Computed values

compound, symmetry, method, highest magnetic moment on any atom [μ_B], magnetisation μ_0M [T], magnitude of the spin polarization at the Fermi level [%], energy gain of the FM state over the most stable alternative spin configuration [meV per magnetic atom]
Sc2Sb, P4/nmm, PBE, 0.24, 0.05, 14, 1